DFT results

| compound | space group | method | cell volume per atom [Å³/atom] |
|---|---|---|---|
| Mg2Au4AgAl | R-3m | PBEsol | 17 |